DFT results

NbCo4Ge3 (niobium cobalt germanide) (I4/mmm, no. 139) by PBEsol -> unit-cell volume 195.9 Å³, number of atoms in the cell 16